DFT results

* Re4S3Se3Te2 (Pm): PBE+D3(BJ) unit cell volume 238.3 Å³, number of formula units Z 1
* SrN2 (I4/mmm): DFT (LDA) unit cell volume (6 atoms) 85.63 Å³